r2SCAN+rVV10 predicts that N2 Sn2 Sr3 (P2_1/m) has a colour CIELAB (L*) of 63, a colour CIELAB (a*) of 3, a colour CIELAB (b*) of -1 and a colour CIELAB (C*) of 3.
r²SCAN predicts that Au4 Ba1 In2 Mg1 (R-3m) has a colour CIELAB (L*) of 85, a colour CIELAB (a*) of -1, a colour CIELAB (b*) of -3 and a colour CIELAB (C*) of 4.
r²SCAN gives Zr6CN (P-31c) a colour CIELAB (L*) of 78, a colour CIELAB (a*) of -3, a colour CIELAB (b*) of 7 and a colour CIELAB (C*) of 8.
r²SCAN predicts that Bi2 Mg8 Sn1 (C2/m) has a colour CIELAB (L*) of 86, a colour CIELAB (a*) of 0.00, a colour CIELAB (b*) of -2 and a colour CIELAB (C*) of 2.
r²SCAN gives H1 P1 Pa1 Ru1 (P4/nmm) a colour CIELAB (L*) of 74, a colour CIELAB (a*) of 1, a colour CIELAB (b*) of -4 and a colour CIELAB (C*) of 4.
r²SCAN predicts that Hf3 Y1 (P6_3/mmc) has a colour CIELAB (L*) of 79, a colour CIELAB (a*) of 1, a colour CIELAB (b*) of 1 and a colour CIELAB (C*) of 2.
r²SCAN gives Cu3 Ga2 Y1 (P6_3/mmc) a colour CIELAB (L*) of 82, a colour CIELAB (a*) of -2, a colour CIELAB (b*) of 18 and a colour CIELAB (C*) of 18.
r²SCAN predicts that Ca2MgZn4Al3 (P-4m2) has a colour CIELAB (L*) of 80, a colour CIELAB (a*) of -5, a colour CIELAB (b*) of 2 and a colour CIELAB (C*) of 5.
r²SCAN gives Ba2 In3 Pt4 Sb1 (P-4m2) a colour CIELAB (L*) of 82, a colour CIELAB (a*) of 0.00, a colour CIELAB (b*) of 14 and a colour CIELAB (C*) of 14.
r²SCAN predicts that Th2CmO6 (P-3m1) has a colour CIELAB (L*) of 45, a colour CIELAB (a*) of 1, a colour CIELAB (b*) of 0.00 and a colour CIELAB (C*) of 1.
r²SCAN predicts that La1 Pd2 Si2 (P4/nmm) has a colour CIELAB (L*) of 74, a colour CIELAB (a*) of 3, a colour CIELAB (b*) of 3 and a colour CIELAB (C*) of 4.
r²SCAN predicts that Au1 C1 Th3 (Cmcm) has a colour CIELAB (L*) of 82, a colour CIELAB (a*) of 3, a colour CIELAB (b*) of 4 and a colour CIELAB (C*) of 5.